r2SCAN+rVV10 gives CuSbSe3 [Cmc21] a Cu 3d orbital occupancy per atom of 9.6, a band center ε_3d − E<sub>F</sub> of occupied Cu states of -2.60 eV, a Sb 5s orbital occupancy per atom of 1.7, a band center ε_5s − E<sub>F</sub> of occupied Sb states of -9.44 eV, a Sb 5p orbital occupancy per atom of 2.5 and a Se 4p orbital occupancy per atom of 4.5. DFT (r2SCAN) gives NbCr4Al [F-43m] a Nb 4d orbital occupancy per atom of 4.3, a band center ε_4d − E<sub>F</sub> of occupied Nb states of -2.07 eV, a Cr 3d orbital occupancy per atom of 5.2, a band center ε_3d − E<sub>F</sub> of occupied Cr states of -1.96 eV, an Al 3p orbital occupancy per atom of 2.3 and a band center ε_3p − E<sub>F</sub> of occupied Al states of -3.23 eV. DFT (r2SCAN) predicts that Ga<sub>9</sub>Rh<sub>3</sub>Eu<sub>2</sub> [Cmcm, #63] has a Ga 4s orbital occupancy per atom of 1.0, a band center ε_4s − E<sub>F</sub> of occupied Ga states of -6.49 eV, a Ga 4p orbital occupancy per atom of 1.9 and a band center ε_4p − E<sub>F</sub> of occupied Ga states of -3.48 eV. r2SCAN+rVV10 predicts that Y3GaS [Cmcm] has a S 3p orbital occupancy per atom of 4.5 and a band center ε_3p − E<sub>F</sub> of occupied S states of -5.14 eV. DFT (r2SCAN) predicts that MnCeH<sub>5</sub> [Cmcm, #63] has a H 1s orbital occupancy per atom of 1.1 and a band center ε_1s − E<sub>F</sub> of occupied H states of -4.69 eV. DFT (r2SCAN) gives Hf6CO [P-31c] a Hf 5d orbital occupancy per atom of 2.9, a band center ε_5d − E<sub>F</sub> of occupied Hf states of -1.85 eV, a C 2p orbital occupancy per atom of 3.3, a band center ε_2p − E<sub>F</sub> of occupied C states of -3.63 eV, an O 2p orbital occupancy per atom of 4.8 and a band center ε_2p − E<sub>F</sub> of occupied O states of -7.29 eV. DFT (r2SCAN) predicts that RhMnEuGe<sub>2</sub> [I-4m2, #119] has a Eu 5d orbital occupancy per atom of 1.8, a band center ε_5d − E<sub>F</sub> of occupied Eu states of -3.28 eV, a Eu 4f orbital occupancy per atom of 6.8, a band center ε_4f − E<sub>F</sub> of occupied Eu states of -0.28 eV, a Mn 3d orbital occupancy per atom of 5.6 and a band center ε_3d − E<sub>F</sub> of occupied Mn states of -2.91 eV. DFT (r2SCAN) predicts that Sn<sub>5</sub>IrLa [P4/mmm, #123] has a Sn 5s orbital occupancy per atom of 1.5, a band center ε_5s − E<sub>F</sub> of occupied Sn states of -7.56 eV, a Sn 5p orbital occupancy per atom of 2.4 and a band center ε_5p − E<sub>F</sub> of occupied Sn states of -3.56 eV. r2SCAN+rVV10 gives TaHPo<sub>2</sub> [R3m, #160] a Ta 5d orbital occupancy per atom of 4.0, a VBM-referenced center of mass of the occupied Ta 5d partial DOS of -2.57 eV, a H 1s orbital occupancy per atom of 1.1, a VBM-referenced center of mass of the occupied H 1s partial DOS of -5.73 eV, a Po 6p orbital occupancy per atom of 4.1 and a VBM-referenced center of mass of the occupied Po 6p partial DOS of -2.55 eV. r2SCAN+rVV10 predicts that IrY<sub>6</sub>Sb<sub>2</sub> [P-62m, #189] has a Sb 5p orbital occupancy per atom of 3.9 and a band center ε_5p − E<sub>F</sub> of occupied Sb states of -3.17 eV. DFT (r2SCAN) gives Sr2Ag3Zn4In [P-4m2] an Ag 4d orbital occupancy per atom of 9.9, a band center ε_4d − E<sub>F</sub> of occupied Ag states of -5.15 eV, a Zn 3d orbital occupancy per atom of 10, a band center ε_3d − E<sub>F</sub> of occupied Zn states of -7.48 eV, an In 5s orbital occupancy per atom of 1.6 and a band center ε_5s − E<sub>F</sub> of occupied In states of -5.50 eV. r2SCAN+rVV10 gives GaAl2Sb3 [Cc] a Ga 4s orbital occupancy per atom of 1.1, a VBM-referenced center of mass of the occupied Ga 4s partial DOS of -6.83 eV, a Ga 4p orbital occupancy per atom of 2.0, an Al 3p orbital occupancy per atom of 1.9, a Sb 5s orbital occupancy per atom of 1.4 and a VBM-referenced center of mass of the occupied Sb 5s partial DOS of -9.53 eV.